## BaPt2Ni [R-3m]
HSE12s+SOC results
volume of the conventional unit cell (hexagonal axes, Z = 3): 275.6 Å³
volume per atom: 22.97 Å³

## calcium fluoride [Fm-3m]
r2SCAN+rVV10 results
unit-cell volume: 159.0 Å³
number of formula units Z: 4

## YAlSe3 [R3m]
r2SCAN+rVV10 results
unit cell volume (hexagonal axes, 15 atoms): 396.0 Å³
volume per atom: 26.40 Å³

## LaCoNiGa5 [C2/m]
SevenNet-0 (machine-learned potential) results
volume of the unit cell: 548.1 Å³
number of formula units Z: 4

## BaMgSbH [P4/nmm]
DFT-r2SCAN results
unit cell volume: 206.7 Å³
number of atoms in the cell: 8

## TaNbMo2P4 [Amm2]
DFT-r2SCAN results
volume of the unit cell: 242.3 Å³
number of formula units Z: 2

## In3N2As [P3m1]
MACE-MPA-0 (machine-learned potential) results
volume of the unit cell: 239.8 Å³
number of formula units Z: 2

## IST [Immm]
r2SCAN+rVV10 results
unit cell volume: 346.1 Å³
number of atoms in the cell: 12